Computed values

wurtzite gallium nitride (space group P6₃mc, hexagonal), F at an interstitial site next to H at an interstitial site; DFT-HSE06 (remark: F_i–H_i can rearrange into a lower defect; F_i can rearrange into a lower defect); binding energy (positive if they attract) (F_i(0) + H_i(+1) → F_i–H_i(+1)): 0.81 eV; binding energy (positive if they attract) (F_i(-1) + H_i(+1) → F_i–H_i(0)): 1.40 eV
TiMg₆O₈ (space group Fm3̄m, cubic), +0.75% uniaxial strain along [001]; SevenNet-0 (machine-learned potential) (remark: without LO-TO splitting); highest zone-center phonon frequency: 612 cm⁻¹
Be₆Pd₆Ru₂₄W₁₂B₁₂H (space group Pm, monoclinic), no spin; DFT-r2SCAN; volume: 12 Å³ per atom
Sn(100) deposited on LaPd₃(110); r2SCAN+rVV10; work of separation: 2.56 J/m²; shortest distance across: 2.64 Å; contact potential: -0.119 eV
marcasite-type ruthenium ditelluride (space group Pnnm, orthorhombic), Te monovacancy, in the growth that favours it most; r2SCAN with HSE06 band edges (remark: further charges may be stable); formation energy with Fermi level in mid gap: 3.01 eV
Sr2PbO4-type cadmium stannate, Cd-site Tl, 1 in 8; r2SCAN+rVV10; substitution energy: 1.8 eV
YHfN2 (space group R-3m); DFT-PBEsol; volume: 13 Å³ per atom
amorphous Fe67Co17P11W5; DFT-r2SCAN (remark: a learned potential made the glass; some cells are partly ordered); harmonic heat capacity (100 K): 0.222 J/(g K); harmonic heat capacity (150 K): 0.301 J/(g K); harmonic heat capacity (200 K): 0.342 J/(g K); harmonic heat capacity (250 K): 0.366 J/(g K); harmonic heat capacity (300 K): 0.380 J/(g K); harmonic heat capacity (400 K): 0.394 J/(g K)
C17H17O5P (space group P21), S on O's site, site 2a at -0.01 0.3 0.86, in equilibrium with the phases into which the crystal would decompose; r2SCAN+rVV10 with HSE06 band edges; formation energy with Fermi level in mid gap: 0.01 eV
Zn₇S₄TeSe₂ (space group Cm, monoclinic); DFT-r2SCAN; lowest optical phonon at the zone centre (negative if imaginary): 42.47 cm⁻¹
BiK₃O₃ (space group I4̄3m, cubic); DFT-r2SCAN; mean Bader charge (K): 0.82 e; mean Bader charge (Bi): 1.49 e; mean Bader charge (O): -1.32 e
ScMgAg3 (space group Cmcm); DFT-r2SCAN; states at the Fermi level per eV per atom of its element (Sc 3d): 1.28; states at the Fermi level per eV per atom of its element (Ag 4d): 0.038
TlCs₂Cl₅ (space group I4mm, tetragonal), +1.5% uniaxial strain along [110], other dimensions held; DFT (LDA); theoretical smallest direct gap: 1.925 eV
glassy 70SnO₂-30ZnO (mol%); r2SCAN+rVV10 (remark: a learned potential made the glass; this method failed its lab check; its conductivities tend to be low); Allen-Feldman thermal conductivity (600 K): 0.930 W/(m K)
GaAgTeSe (space group Cc, monoclinic); r2SCAN+rVV10 shifted to the HSE06 gap; refractive index at 589 nm (at 46° from c): 3.26; refractive index at 589 nm (at 10° from a): 3.34; refractive index at 589 nm (along b): 3.34
Y₂TeS₂ (space group Immm, orthorhombic); phonons at Γ and the response to a field (r2SCAN); static permittivity, as AMSET was given it: 13.3; polar phonon's effective energy: 32 meV